formula, symmetry, method, result
wurtzite CdSe, -, r2SCAN+D3(BJ), conventional cell volume (4 atoms) 113.6 Å³
Na3BaLaO4, "P2_1/m, #11", DFT-r2SCAN, conventional cell volume (Z = 2) 309.8 Å³
La2SO6, "C2/c, #15", DFT-PBE, conventional cell volume (Z = 4) 504.0 Å³
Y3O2N, "Pnma, #62", DFT-r2SCAN, conventional cell volume (Z = 4) 337.0 Å³
Cs3Nd2TbTe6, "C2/m, #12", r2SCAN+rVV10, conventional cell volume 969.4 Å³; number of formula units Z 2; volume per atom 40.39 Å³
K9V2P4F5, "Cm, #8", DFT-r2SCAN, conventional cell volume (40 atoms) 1028 Å³
Pd2CoNiGe2Si2, Pm, DFT-PBEsol, conventional cell volume (8 atoms) 110.4 Å³
pyrite-type SnO2, -, DFT-HSE06, conventional cell volume 132.0 Å³; number of formula units Z 4
TaNb2W2Ru, "Cmmm, #65", DFT-r2SCAN, conventional cell volume 197.2 Å³; number of formula units Z 2; volume per atom 16.43 Å³
Tl2NbIO6, R3m, SevenNet-l3i5 (machine-learned potential), "conventional cell volume (hexagonal axes, 30 atoms) 498.4 Å³"
trilayer nickelate La4Ni3O8, -, r2SCAN+U, conventional cell volume (Z = 2) 415.8 Å³
K2Ca2SbBi, "P4mm, #99", HISS+SOC, conventional cell volume 241.8 Å³; number of formula units Z 1; volume per atom 40.30 Å³